Task: estimate the r2SCAN meta-GGA result for fcc ruthenium.
Answer: volume of the conventional unit cell 54.20 Å³ and number of atoms in the cell 4

Q: What does PET-OMat-S+D3(BJ) (machine-learned potential) give for AlIn5N6 in P31m?
A: The volume of the conventional unit cell (Z = 1) is 176.5 Å³.

Task: estimate the r2SCAN meta-GGA result for TaZn in R-3m.
Answer: volume of the conventional unit cell (hexagonal axes) 1210 Å³, number of atoms in the cell 78 and volume per atom 15.51 Å³

Q: What does DFT (PBE) give for CN3Nb4 in Pmm2?
A: The volume of the conventional unit cell is 88.48 Å³ and the number of formula units Z is 1.

Q: What does SevenNet-0 (machine-learned potential) give for CaCdMg2O4 in Cm?
A: The volume of the conventional unit cell is 238.2 Å³ and the number of atoms in the cell is 16.

Task: estimate the r2SCAN meta-GGA result for KCaF3 (potassium calcium fluoride) in Cmcm.
Answer: volume of the conventional unit cell 324.0 Å³, number of atoms in the cell 20 and volume per atom 16.20 Å³

Task: estimate the PET-MAD-S 1.6 (machine-learned potential) result for cubic Laves phase Pd2Sr.
Answer: volume of the conventional unit cell (24 atoms) 485.1 Å³

Q: What does r2SCAN+rVV10 give for BiK3Pu3Se8 in R-3m?
A: The volume of the conventional unit cell (hexagonal axes) is 1404 Å³ and the number of atoms in the cell is 45.

Q: What does r2SCAN+SOC give for NSSc2 in R3m?
A: The volume of the conventional unit cell (hexagonal axes) is 173.1 Å³ and the number of atoms in the cell is 12.

Q: What does r2SCAN meta-GGA give for Ag4Mg3Y2 in P-3m1?
A: The volume of the conventional unit cell is 192.4 Å³, the number of atoms in the cell is 9 and the volume per atom is 21.38 Å³.

Q: What does HSE06 hybrid DFT give for Cl6CsV in F-43m?
A: The volume of the conventional unit cell (32 atoms) is 1134 Å³.

Q: What does r2SCAN meta-GGA give for La2Mg9Sr in R-3m?
A: The volume of the conventional unit cell (hexagonal axes) is 1015 Å³, the number of formula units Z is 3 and the volume per atom is 28.20 Å³.